Computed values

Nb2CaSrN2O4 [I4mm, no. 107] by SevenNet-l3i5 (machine-learned potential) → cell volume V 287.6 Å³, number of formula units Z 2
InBiO3 [R3c, no. 161] by DFT (r2SCAN) → cell volume V (hexagonal axes, 30 atoms) 435.0 Å³
GaCu2Sr [R-3m, no. 166] by PET-MAD-S 1.6 (machine-learned potential) → cell volume V (hexagonal axes) 248.3 Å³, number of formula units Z 3
GaPt4MgSc2 [P4/mmm, no. 123] by DFT (r2SCAN) → cell volume V (Z = 1) 130.4 Å³, volume per atom 16.30 Å³
body-centered tetragonal Sn [I4/mmm, no. 139] by DFT-PBE → cell volume V (2 atoms) 55.97 Å³, volume per atom 27.98 Å³
CuCo3Ti4 [Pmmm, no. 47] by DFT-PBEsol → cell volume V 103.6 Å³, number of formula units Z 1, volume per atom 12.95 Å³
Ag2Cu [I4/mmm] by hybrid DFT (HSE06) → cell volume V (Z = 2) 95.21 Å³, volume per atom 15.87 Å³
TaTiC2 [P4/mmm, no. 123] by DFT-PBE → cell volume V 43.01 Å³, number of atoms in the cell 4
Ti2SiGe3 [P2/c] by DFT-PBEsol → cell volume V (12 atoms) 181.0 Å³, volume per atom 15.09 Å³
CuTaSr3As4 [C2, no. 5] by DFT-PBE → cell volume V (36 atoms) 990.4 Å³, volume per atom 27.51 Å³
Ge2N2O [I4/mmm, no. 139] by PBEsol+U → cell volume V (10 atoms) 135.8 Å³, volume per atom 13.58 Å³
GeBiSe [C2/m, no. 12] by DFT (LDA) → cell volume V 338.9 Å³, number of atoms in the cell 12
rock-salt GaTe by DFT (r2SCAN) → cell volume V (8 atoms) 201.1 Å³
tetragonal TiSrO3 by r2SCAN+rVV10 → cell volume V 236.5 Å³, number of formula units Z 4
MgGeNBi [P3m1, no. 156] by DFT-PBE → cell volume V (Z = 1) 89.80 Å³
Sn4NaK3S6 [Cm, no. 8] by r2SCAN+rVV10 → cell volume V (28 atoms) 788.2 Å³
ZrBa2Se4 [I4/mmm, no. 139] by r2SCAN+rVV10 → cell volume V (Z = 2) 437.2 Å³
rock-salt LiI by optB88-vdW → cell volume V (Z = 4) 214.4 Å³
AlGaInP3 [P3m1, no. 156] by PET-OMat-S (machine-learned potential) → cell volume V (Z = 1) 135.9 Å³, volume per atom 22.65 Å³
Be3MgTe4 [P-43m] by PET-OMAD-S (machine-learned potential) → cell volume V 198.1 Å³, number of atoms in the cell 8, volume per atom 24.76 Å³
NiAg3La2 [Pmm2, no. 25] by r2SCAN+rVV10 → cell volume V 138.2 Å³, number of atoms in the cell 6
Hf3CaBa2O9 [P-3m1, no. 164] by SevenNet-0 (machine-learned potential) → cell volume V 217.5 Å³, number of atoms in the cell 15
Cu3BiS3 [R3c, no. 161] by DFT (r2SCAN) → cell volume V (hexagonal axes) 806.4 Å³, number of formula units Z 6, volume per atom 19.20 Å³
KNaLiP [R3m] by OFR2 → cell volume V (hexagonal axes) 308.9 Å³, number of formula units Z 3